First-principles data

| compound | symmetry | functional | remark | result |
|---|---|---|---|---|
| rhombohedral GaCu2Ca | R-3m | TM | - | unit cell volume (hexagonal axes) 222.3 Å³; number of atoms in the cell 12 |
| trigonal AlBeAsTe | P3m1 | r²SCAN+rVV10 | - | unit cell volume (Z = 1) 90.72 Å³; volume per atom 22.68 Å³ |
| MgHfO3 | P4mm | r²SCAN | - | cell volume V 67.63 Å³; number of formula units Z 1 |
| tetragonal Ga3PtCo2 | P4/mmm | SevenNet-0 (machine-learned potential) | doubtful: it relaxed to a cell whose proportions differ from the given one's by over 8% | cell volume (6 atoms) 78.75 Å³; volume per atom 13.13 Å³ |
| tetragonal Ga2In2AuAg3Te8 | P-4 | r²SCAN+rVV10 | - | volume of the unit cell (16 atoms) 505.6 Å³; volume per atom 31.60 Å³ |
| rhombohedral CrMg2Y3S8 | R-3m | r²SCAN | - | volume of the unit cell (hexagonal axes) 975.2 Å³; number of atoms in the cell 42 |
| monoclinic HfCaNa2Te4 | P2/m | r²SCAN+D3(BJ)-ATM | - | unit-cell volume 239.3 Å³; number of atoms in the cell 8 |
| BiFe3O6 | Pc | r²SCAN+U | - | volume of the unit cell (80 atoms) 895.2 Å³ |
| NaLa2PaSe6 | R3 | r²SCAN+rVV10 | - | cell volume (hexagonal axes) 923.7 Å³; number of atoms in the cell 30; volume per atom 30.79 Å³ |
| Sr5BeNb36O96 | Pm | r²SCAN | - | volume of the unit cell 1800 Å³; number of atoms in the cell 138 |
| tetragonal TaRhO4 | I4_1md | r²SCAN | - | unit cell volume (24 atoms) 269.3 Å³ |
| tetragonal Li2ZnSiTe4 | I-42m | PBEsol | - | volume of the unit cell 452.2 Å³; number of atoms in the cell 16; volume per atom 28.26 Å³ |